Computed values

Q: What does RPA@r²SCAN give for Ta2SiGe3 (Amm2)?
A: The formation energy referenced to the I4/mmm phases of TaGe2 and TaSi2 is 12.67 meV atom⁻¹.